DFT results

Ca2CrNbO6 (space group P21/c), Ca 2p3/2 core level
functional: r2SCAN+U
core-level-to-VBM binding energy difference: 346.88 eV

RhYSr3O6 (space group R-3c, rhombohedral), Y 3d level, reference: yttrium, in space group 194
functional: r²SCAN
core-level-to-VBM binding energy difference: 155.53 eV
BE shift: -0.27 eV
initial-state CLS: -2.40 eV
screening contribution to the core-level shift: 2.13 eV

PtLa2BaO5 (space group P4/mbm, tetragonal), Ba 3d level, reference: barium, in space group 229
functional: r²SCAN
core-level-to-VBM binding energy difference: 779.64 eV
BE shift: -0.86 eV
initial-state CLS: -2.50 eV
screening contribution to the core-level shift: 1.64 eV

Ga4SrO7 (space group C2/c, monoclinic), Sr 3d level, reference: strontium, in space group 225
functional: r²SCAN
core-level-to-VBM binding energy difference: 131.28 eV
BE shift: -2.92 eV
initial-state CLS: -5.02 eV
screening contribution to the core-level shift: 2.10 eV

UScBiO6 (space group P-31c, trigonal), Bi 4f7/2 level
functional: HSE06
core-level-to-VBM binding energy difference: 155.81 eV

AgPS3 (space group C2/m, monoclinic), S 2p level, reference: 2H-TaS2, in space group 194
functional: r²SCAN
core-level-to-VBM binding energy difference: 161.78 eV
BE shift: 0.97 eV
initial-state CLS: 0.27 eV
screening contribution to the core-level shift: 0.69 eV

Sc2Ti2O7 (space group C2/m), Ti 2p3/2 core level
functional: HSE06
core-level-to-VBM binding energy difference: 454.46 eV

brownmillerite In2Sr2O5, O 1s level, reference: IrO2, in space group 136
functional: r²SCAN
core-level-to-VBM binding energy difference: 528.51 eV
BE shift: -1.49 eV
initial-state CLS: -2.92 eV
screening contribution to the core-level shift: 1.43 eV

AgTlTeO3 (space group Iba2, orthorhombic), Te 3d level, reference: NiTe2, in space group 164
functional: r²SCAN
core-level-to-VBM binding energy difference: 574.64 eV
BE shift: 2.02 eV
initial-state CLS: 0.17 eV
screening contribution to the core-level shift: 1.84 eV